When cubic Laves phase Co<sub>2</sub>Y is calculated with r²SCAN, the unit cell volume is 369.1 Å³ and the number of formula units Z is 8.
When rhombohedral Al<sub>8</sub>Mn<sub>5</sub> is calculated with r²SCAN, the unit cell volume (hexagonal axes) is 1129 Å³ and the number of atoms in the cell is 78.
When Ruddlesden-Popper Ba<sub>2</sub>O<sub>4</sub>Zr (space group I4/mmm) is calculated with GGA-PBEsol, the unit cell volume is 233.4 Å³ and the number of formula units Z is 2.
We ran MS-PBEl on PtRhSi<sub>2</sub>Ti<sub>2</sub> (space group P-6m2) and found that its unit cell volume (Z = 1) is 85.56 Å³.
We ran r²SCAN on MoW (space group Ama2) and found that its unit cell volume (16 atoms) is 257.2 Å³.
We ran GGA-PBEsol on Ga<sub>2</sub>N<sub>5</sub>Sc<sub>2</sub>Y (space group R-3m) and found that its unit cell volume (hexagonal axes) is 331.4 Å³ and its number of formula units Z is 3.
When BrCuK<sub>2</sub> (space group Cmcm) is calculated with r²SCAN+D3(BJ), the unit cell volume is 540.4 Å³ and the number of atoms in the cell is 16.
When Cs2PbSe2O8 (space group R-3m) is calculated with MACE-MPA-0 (machine-learned potential), the unit cell volume (hexagonal axes, 39 atoms) is 758.7 Å³ and the volume per atom is 19.45 Å³.
We ran r²SCAN on Bi<sub>6</sub>KPr (space group Fm-3m) and found that its unit cell volume (Z = 4) is 1006 Å³ and its volume per atom is 31.44 Å³.
We ran rev-vdW-DF2 on Ga<sub>2</sub>I<sub>8</sub>Pd (space group C2/m) and found that its unit cell volume is 854.9 Å³, its number of formula units Z is 2 and its volume per atom is 38.86 Å³.
We ran r²SCAN+D3 on SrBiO3 (space group P21/c) and found that its unit cell volume (20 atoms) is 306.4 Å³.
When P<sub>2</sub>Zn<sub>3</sub> (space group Pn-3m) is calculated with r²SCAN, the unit cell volume (10 atoms) is 179.4 Å³.